DFT results

Ba2FeRhO6 (Fm-3m) by r2SCAN+U → reflectance dip wavelength 530 nm, reflectance at the dip 15 %
Cu7GaSi2 (I4/mmm) by r2SCAN → reflectance dip wavelength 430 nm, reflectance at the dip 26 %